r²SCAN+rVV10 gives KVN2 (space group I-42d) a magnetic moment of 0.00 μB/formula unit.